Computed values

Rb2NbBr2Cl4 (space group I4/mmm) was studied in r2SCAN+rVV10, where its calculated band gap equals 0.13 eV.

Within r2SCAN, monoclinic Ca₅Ag₅Zn₂ (space group C2/m, #12) is found to have a states at the Fermi level per eV per atom of its element (Ca 3d) of 0.51, a states at the Fermi level per eV per atom of its element (Ag 4d) of 0.029 and a states at the Fermi level per eV per atom of its element (Zn 3d) of 0.005.

Within PBEsol, half-Heusler YNiBi (under 4 GPa pressure) is found to have a volume of 20.9 Å³/atom.

the ZnTe–GaPSb (75% Sb) heterointerface, coherently strained to (110)-oriented InAs was studied in HSE06+SOC (remark: this method failed a lab check: barrier for electrons), where its electron barrier from the first layer into the second equals -0.943 eV.

Within HSE06+SOC, electrons in Ba5As2O2 (space group Ima2) is found to have a Seebeck coefficient at 300 K (doping 1e+18 per cm³) of -340 μV/K, a Seebeck coefficient at 300 K (doping 1e+19 per cm³) of -161 μV/K, a Seebeck coefficient at 300 K (doping 1e+20 per cm³) of -72 μV/K and a Seebeck coefficient at 300 K (doping 1e+21 per cm³) of -24 μV/K.

monoclinic RbSrMnBr₅ (space group C2/c, #15) was studied in r2SCAN+U+rVV10 shifted to the HSE06 gap, where its onset of direct absorption at 1 per μm equals 5.08 eV, its calculated onset above band gap equals 0.12 eV, its onset of direct absorption at 10 per μm equals 5.87 eV, its direct absorption at 589 nm equals 0.00 per μm and its efficiency of an ideal solar cell 0.5 μm thick by direct absorption equals 0.0 %.

Within r2SCAN, Ta2FeB2 (space group Immm) is found to have a magnetisation of 0.42 T and a spin polarisation at Fermi level of 26 %.

Within anisotropic Eliashberg theory in r2SCAN, orthorhombic Ca₂Al₃ (space group Fdd2, #43) is found to have a superconducting temperature by anisotropic Eliashberg theory in r2SCAN, with any correction for spin-orbit coupling of 0.4 K.

Sc5Ni2Ru (space group I4/mcm) was studied in r2SCAN, where its mean Bader charge (Sc) equals 1.38 e, its mean Bader charge (Ni) equals -1.81 e and its mean Bader charge (Ru) equals -3.28 e.

Within HSE06+SOC, orthorhombic Zn₂PdO₄ (space group Imma, #74) is found to have a undoped Seebeck coefficient (a, 900 K) of -101 μV/K, a undoped Seebeck coefficient (b, 900 K) of -786 μV/K and a undoped Seebeck coefficient (c, 900 K) of -651 μV/K.

Within rVV10, trigonal Hg₂ZnTe₃ (space group P3̄m1, #164) (remark: doubtful: it includes the strain energy of another functional's geometry) is found to have a formation energy of -0.03 eV/atom.

tetragonal ZnGaAlTe₄ (space group I4̄, #82) was studied in r2SCAN+rVV10 and r2SCAN, where its elastic constant (C11) equals 56.9 GPa, its elastic constant (C12) equals 26.7 GPa, its elastic constant (C13) equals 28.4 GPa, its elastic constant (C33) equals 56.8 GPa, its elastic constant (C44) equals 31.3 GPa and its elastic constant (C66) equals 31.1 GPa.

Within r2SCAN, orthorhombic Sr₂Ni₂Cu (space group Immm, #71) is found to have an electrons per atom (filled shells, Ni 3d) of 9.1, a band centre from the Fermi level (filled shells, Ni 3d) of -1.29 eV, an electrons per atom (filled shells, Cu 3d) of 9.8 and a band centre from the Fermi level (filled shells, Cu 3d) of -2.92 eV.

tetragonal Pr₂Ti₂O₅S₂ (space group I4/mmm, #139) was studied in HSE06, where its density equals 5.01 g/cm³ and its energy above competing phases equals -17 meV/atom.

Within r2SCAN, monoclinic MnRhS₄ (space group P2₁/c, #14) is found to have a reflectance (450 nm) of 42 %, a reflectance (550 nm) of 47 %, a reflectance (633 nm) of 50 % and a reflectance (650 nm) of 50 %.

monoclinic AgCd₂InS₄ (001) (space group Cm, #8) (top layer Cd, then S, from the bulk band edges) was studied in HSE06, where its surface ionization energy equals 5.71 eV.